Calculations on AgBi(SO₄)₂ in R-3, rhombohedral with r²SCAN yield a mean Bader basin volume (Ag) of 18.9 Å³, a mean Bader basin volume (Bi) of 17.5 Å³, a mean Bader basin volume (S) of 3.5 Å³ and a mean Bader basin volume (O) of 14.0 Å³.

Calculations on TbCuW2O8 in P-1 with HSE06 (remark: 4f levels left out) yield a calculated band gap of 2.73 eV.

With r²SCAN, we obtain for Ge₂B₂O₅ in P1, triclinic a largest longitudinal e of 0.60 C/m², a largest longitudinal d of 10.9 pC/N, a largest shear d of 19.9 pC/N, a size of hydrostatic d of 7.1 pC/N, a largest longitudinal g of 104 mV m/N and a largest thickness coupling k2 of 4.2 %.

With r2SCAN+U, we obtain for ZnMn(SeO₄)₂ in I-4m2, tetragonal a Neel temperature of 11 K, a mean field temperature of 24 K and a Curie Weiss temperature of -32 K.

Calculations on calcite-type AlBO3 in R-3c (temperature: 300) with r²SCAN yield a lattice thermal conductivity in its best direction at 300 K by the Boltzmann equation in r2SCAN of 45.21 W/(m K), a mean lattice thermal conductivity with one isotope of each element at 300 K by the Boltzmann equation in r2SCAN of 44.96 W/(m K), a share of the heat-carrying phonons' scattering that is by four-phonon collisions at 300 K by the Boltzmann equation in r2SCAN of 3.3 %, a free path beyond which half of the heat is carried at 300 K by the Boltzmann equation in r2SCAN of 36.7 nm, a lattice thermal conductivity along a at 300 K by the Boltzmann equation in r2SCAN of 45.21 W/(m K) and a lattice thermal conductivity along b at 300 K by the Boltzmann equation in r2SCAN of 45.21 W/(m K).

Calculations on Ca3Zn11 in Immm with r²SCAN yield a plasma frequency of 4.59 eV, a rms Fermi velocity of 6.32 ×10⁵ m/s, a resistivity times mean free path of 15.8 ×10⁻¹⁶ Ω m², a lowest plasma frequency of 4.12 eV, a highest plasma frequency of 5.26 eV and a resistivity times mean free path along best axis of 12.3 ×10⁻¹⁶ Ω m².

With HSE06+SOC, we obtain for free carriers (electrons) in HP-Bi₂O₃ a Seebeck coefficient at 600 K (doping 1e+18 per cm³) of -454 μV/K, a Seebeck coefficient at 600 K (doping 1e+19 per cm³) of -260 μV/K, a Seebeck coefficient at 600 K (doping 1e+20 per cm³) of -102 μV/K and a Seebeck coefficient at 600 K (doping 1e+21 per cm³) of -62 μV/K.

With r²SCAN, we obtain for Eu₂BiS₄ in Pnma, orthorhombic (remark: metallic, and in good metals electrons carry most of the heat) a bulk over shear modulus of 1.87, a longitudinal sound speed of 4.15 km/s, a transverse sound speed of 2.32 km/s, a mean sound speed of 2.58 km/s, a Debye temperature of 265 K and a minimum lattice thermal conductivity of 0.58 W/(m K).

Calculations on PdSeO₃ in P2₁/m, monoclinic (under biaxial strain of -2.4% in the (001) plane) with r2SCAN+rVV10 yield a lowest optical phonon at the zone centre (negative if imaginary) of 97.58 cm⁻¹.

Calculations on free carriers (electrons) in KHgSb in P6₃/mmc, hexagonal with HSE06+SOC yield a highest power factor over relaxation time (300 K) of 4.5 ×10¹⁰ W/(m K² s), a highest power factor over relaxation time (600 K) of 13 ×10¹⁰ W/(m K² s) and a highest power factor over relaxation time (900 K) of 22 ×10¹⁰ W/(m K² s).

Calculations on Mg₃Pd₂Ag₃ (10-10) in P-62m, hexagonal (film thickness 6.3 Å) with PET-OMat-S (machine-learned potential) yield a surface energy of 1.10 J/m2.

Calculations on the indium–magnesium complex (InGa–MgGa) in GaN with HSE06 yield a net spin moment (charge -1) of 0 μB.

With r²SCAN, we obtain for MgZr₃N in Cmcm, orthorhombic an absorption of a small sphere in water (400 to 700 nm) of 17 μm²/μm³ and an absorption of a small sphere in water (700 to 1350 nm) of 5.0 μm²/μm³.

Calculations on free carriers (electrons) in alpha-Hf₂O(PO₄)₂ with r2SCAN+SOC yield a highest power factor over relaxation time (300 K) of 9.4 ×10¹⁰ W/(m K² s), a highest power factor over relaxation time (600 K) of 12 ×10¹⁰ W/(m K² s) and a highest power factor over relaxation time (900 K) of 14 ×10¹⁰ W/(m K² s).

With PBEsol, we obtain for Sc3GaN in Pm-3m a Poisson's ratio (Hill average) of 0.191, a longitudinal speed of sound in a polycrystal of 7.421 km/s, a transverse speed of sound in a polycrystal of 4.587 km/s and an elastic Debye temperature of 593.5 K.

Calculations on MnNiRh₂ in P4/mmm, tetragonal with r²SCAN yield a plasma frequency of 4.60 eV, a rms Fermi velocity of 3.42 ×10⁵ m/s, a resistivity times mean free path of 8.80 ×10⁻¹⁶ Ω m², a lowest plasma frequency of 4.57 eV, a highest plasma frequency of 4.61 eV and a resistivity times mean free path along best axis of 8.61 ×10⁻¹⁶ Ω m².

Calculations on C₇H₅LaO₇S (1-10) in P-1, triclinic (terminated by 2 H (out of 3 H), with H (out of 3 H) and CHO₂ beneath, from the bulk band edges) with HSE06 yield a surface electron affinity of 2.26 eV.

With HSE06+D3, we obtain for WSeS in P6₃mc, hexagonal a formation energy of -0.77 eV/atom.

Calculations on Ba₂Fe₂As₄O₁₁ in I4/mcm, tetragonal with r2SCAN+U shifted to the HSE06 gap yield a refractive index at 589 nm (across c) of 2.00 and a refractive index at 589 nm (along c) of 1.99.

Calculations on YPdSn₃ in I4mm, tetragonal with r²SCAN yield a states at the Fermi level per eV per atom of its element (Y 4d) of 0.39, a states at the Fermi level per eV per atom of its element (Pd 4d) of 0.12, a states at the Fermi level per eV per atom of its element (Sn 5s) of 0.060 and a states at the Fermi level per eV per atom of its element (Sn 5p) of 0.19.

Calculations on TlPbNpBr₆ in Cc, monoclinic with r2SCAN+rVV10 yield an energy above hull of 60 meV/atom, a cohesive energy of 3.53 eV/atom, a density of 6.22 g/cm³ and a formation energy with spin-orbit coupling of -1.309 eV/atom.

With r²SCAN, we obtain for beta-BaZn₂As₂ in I4/mmm, tetragonal a mean Bader charge (Ba) of 1.39 e, a mean Bader charge (Zn) of 0.53 e and a mean Bader charge (As) of -1.22 e.

With r2SCAN+rVV10, we obtain for orthorhombic Bi₂TeO₆(010) deposited on t-HfO₂(100) a work of separation of 2.12 J/m², a shortest distance across of 2.04 Å and an interface dipole of 1.53 eV.

With PET-OMat-S (machine-learned potential), we obtain for the (100) surface of Zr2WSi2 in P4/mbm (10.0 Å film) a surface energy of 2.38 J/m2.

Calculations on Cd(VO)₂(PO₄)₂ in Fdd2, orthorhombic with r2SCAN+SOC yield a spin magnetisation of 0.14 T.

Calculations on LaCoTeO₆ in P312, trigonal with r2SCAN+U yield a nearest neighbours (Co–O) of 1.92 Å, a nearest neighbours (Te–O) of 1.93 Å and a nearest neighbours (La–O) of 2.44 Å.

With r2SCAN with HSE06 band edges, we obtain for a lanthanum vacancy (VLa) in BaLa₂ZnO₅ in I4/mcm, tetragonal (remark: further charges may be stable) an emission width at 300 K (electron capture at charge -2) of 0.59 eV.

With r²SCAN, we obtain for AlB2-type ZrB₂ in P6/mmm, hexagonal (ε = +2% along [0001], all other strain components zero) a mean distance to the nearest neighbour of 2.077 Å, a shortest distance from Zr to its first shell of neighbours of 2.574 Å and a longest distance from Zr to its first shell of neighbours of 2.574 Å.

Calculations on CaNi₂GeN in Cmcm, orthorhombic with r²SCAN yield a nearest neighbours (Ni–N) of 1.80 Å, a nearest neighbours (Ni–Ge) of 2.38 Å and a nearest neighbours (Ca–N) of 2.51 Å.

Calculations on a neutral germanium self-interstitial (Geᵢ) in Ge₂Si₉C in Cm, monoclinic (cell size N_atoms = 36) with r²SCAN yield a largest shift of a host atom of 0.304 Å.

With PBEsol, we obtain for Zr₃Ga₄ in Immm, orthorhombic a volume of 18.3 Å³/atom.

Calculations on AgAlSnSe₄ in I-4, tetragonal (start: HSE06) with GW (G0W0@HSE06) yield a calculated band gap of 2.59 eV. As measured, AgAlSnSe4 (tetragonal) has a band gap of 1.85 eV.